{"compound": "Ge9C", "space_group": "Imm2, orthorhombic", "method": "PET-MAD-S 1.6 (machine-learned potential)", "volume of the unit cell (Z = 2) [Å³]": 406.1}
{"compound": "Hf2InC MAX phase", "space_group": "P63/mmc", "method": "r2SCAN+SOC", "volume of the unit cell (8 atoms) [Å³]": 140.4, "volume per atom [Å³]": 17.55}
{"compound": "BeCdHgS3", "space_group": "Cm", "method": "HSE06", "volume of the unit cell (12 atoms) [Å³]": 255.1}
{"compound": "Ge3Sn3N8", "space_group": "Pm", "method": "PET-OMat-S (machine-learned potential)", "volume of the unit cell (14 atoms) [Å³]": 208.0}
{"compound": "Pb2CaSbBr2Cl", "space_group": "P4/mmm, tetragonal", "method": "HISS", "volume of the unit cell (Z = 1) [Å³]": 238.4}
{"compound": "CuInGe2P4", "space_group": "I-4", "method": "r2SCAN+rVV10", "volume of the unit cell (Z = 2) [Å³]": 326.4, "volume per atom [Å³]": 20.40}
{"compound": "Y2PtS", "space_group": "R-3m, rhombohedral", "method": "r2SCAN", "volume of the unit cell (hexagonal axes) [Å³]": 276.5, "number of formula units Z": 3}
{"compound": "MnP-type WP", "space_group": "Pnma", "method": "optB88-vdW", "volume of the unit cell (8 atoms) [Å³]": 119.2, "volume per atom [Å³]": 14.89}
{"compound": "In2SbAs", "space_group": "F-43m, cubic", "method": "PET-OMat-S (machine-learned potential)", "volume of the unit cell [Å³]": 2118, "number of formula units Z": 16}
{"compound": "B27 TiSi", "method": "PBE", "volume of the unit cell (Z = 4) [Å³]": 119.4}
{"compound": "LaGaSe2", "space_group": "Pmc21, orthorhombic", "method": "r2SCAN", "volume of the unit cell [Å³]": 200.4, "number of formula units Z": 2, "volume per atom [Å³]": 25.05}
{"compound": "AlGaP2", "space_group": "P-4m2, tetragonal", "method": "PBE", "volume of the unit cell [Å³]": 83.44, "number of atoms in the cell": 4}
{"compound": "CrTiSi3C5", "space_group": "P3m1, trigonal", "method": "r2SCAN", "volume of the unit cell [Å³]": 111.0, "number of atoms in the cell": 10}
{"compound": "MgCdSn2P4", "space_group": "I-4, tetragonal", "method": "LDA", "volume of the unit cell [Å³]": 387.1, "number of formula units Z": 2}
{"compound": "In5N2PSb2", "space_group": "Imm2, orthorhombic", "method": "HSE06", "volume of the unit cell [Å³]": 476.3, "number of formula units Z": 2}
{"compound": "YCoPO", "space_group": "P4/nmm", "method": "r2SCAN", "volume of the unit cell (8 atoms) [Å³]": 115.4}